Formula & Symmetry & Theory & Remark & Magnetic moment [μB per formula unit] \\
\hline
Mn5Se8 & F-43m & r2SCAN meta-GGA & - & 19.00 \\
H4MnO2BrCl & Cm & HSE06 hybrid DFT & another spin order may be lower & 5.00 \\
tetragonal PbIn$_2$CdAs$_4$ & I$\bar{4}$2m & r²SCAN+rVV10 & - & 0.00 \\
orthorhombic Ca$_6$P$_3$F & Cmc2$_1$ & r²SCAN+rVV10 & - & 1.89 \\
monoclinic MoWO$_6$ & P2$_1$/m & r²SCAN+rVV10 & - & 0.00 \\
monoclinic Zn$_2$Ba$_2$ClF$_7$ & P2$_1$/m & r2SCAN meta-GGA & - & 0.00 \\
MgCd & Pmma & revTPSS & - & 0.00 \\
orthorhombic FeTe & Cmcm & r2SCAN meta-GGA & not the ground state & 0.00 \\
rhombohedral Al$_2$SnO$_7$B$_2$ & R$\bar{3}$ & r²SCAN+rVV10 & - & 0.00 \\
hexagonal ScAuO$_2$ & P6$_3$/mmc & DFT (PBE) & - & 0.00 \\
hexagonal Fe$_5$Si$_3$ & P6$_3$/mcm & DFT (PBE) & other calculations of this phase find no net moment & 7.84 \\
tetragonal Au$_2$GeMoO$_6$ & P$\bar{4}$ & r2SCAN meta-GGA & - & 0.00 \\
orthorhombic Ag$_3$Ge$_2$ & Cmcm & r2SCAN meta-GGA & - & 0.00 \\
rhombohedral Sb2Se3 & R-3m & r²SCAN+rVV10 & - & 0.00 \\
orthorhombic RhNiFe$_2$Ge$_8$ & Immm & r2SCAN meta-GGA & another spin order may be lower & 1.7 \\
monoclinic Mn$_2$Si$_5$N$_8$ & P2$_1$ & r2SCAN meta-GGA & - & 0.00 \\